crystal & method & remark & n-SBH [eV] & p-SBH [eV] \\
\hline
TiIr/AlGaN$_{2}$(0001) metal-semiconductor junction & r2SCAN with HSE06 band edges & this method failed its lab check & 1.65 & 2.53 \\
Ti$_{3}$Al(0001) (P6$_{3}$/mmc)/CrI$_{3}$(0001) (R-3) & r2SCAN+rVV10 with HSE06 band edges & this method failed a lab check: a barrier's change between two metals on one substrate & 0.703 & 0.776 \\
Rh3Te2 on AlN(10-10) & r2SCAN with HSE06 band edges & this method failed its lab check & 3.27 & 2.34 \\
ScPd$_{3}$(111) (Pm-3m)/SiO$_{2}$(101) (P4$_{1}$2$_{1}$2) & r2SCAN+rVV10 with HSE06 band edges & this method failed a lab check: a barrier's change between two metals on one substrate & 3.14 & 4.42 \\